Calculated properties

| Compound | Space group | Functional | Result |
|---|---|---|---|
| triclinic SnGe2SiTe5S3 | P1 | MACE-MPA-0+D3(BJ) (machine-learned potential) | unit cell volume 352.2 Å³; number of formula units Z 1; volume per atom 29.35 Å³ |
| tetragonal Pt4Pd6LiNi | I4/mmm | MACE-MPA-0 (machine-learned potential) | cell volume 354.9 Å³; number of formula units Z 2; volume per atom 14.79 Å³ |
| Sr2CrWO6 | C2/m | HSE | unit cell volume 240.2 Å³; number of formula units Z 2; volume per atom 12.01 Å³ |
| tetragonal Mg2Sc2Cd3Zn | P-4m2 | rev-vdW-DF2 | unit cell volume 159.9 Å³; number of formula units Z 1; volume per atom 19.99 Å³ |
| tetragonal ordered Hf0.5Ti0.5O2 | P-421m | PET-OMat-S+D3(BJ) (machine-learned potential) | cell volume V 138.1 Å³; number of atoms in the cell 12 |
| monoclinic FeTiO(PO4) | C2/c | r2SCAN+U | cell volume V (32 atoms) 370.9 Å³ |
| orthorhombic YPdCu | Cmcm | r²SCAN | unit cell volume (12 atoms) 223.4 Å³ |
| SrMgGe | Pnma | SevenNet-0+D3(BJ) (machine-learned potential) | unit-cell volume (12 atoms) 301.4 Å³ |
| trigonal Ca2YS3 | P-3m1 | GGA-PBEsol | cell volume 128.7 Å³; number of atoms in the cell 6 |
| trigonal Rb2AgCoCl6 | P-3m1 | GGA-PBEsol | unit-cell volume (10 atoms) 265.4 Å³; volume per atom 26.54 Å³ |
| Ir4Zn3Sn | I4/mmm | r2SCAN+rVV10 | volume of the unit cell 227.2 Å³; number of formula units Z 2; volume per atom 14.20 Å³ |
| cubic BaPt | Fm-3m | GGA-PBE | cell volume (8 atoms) 265.6 Å³ |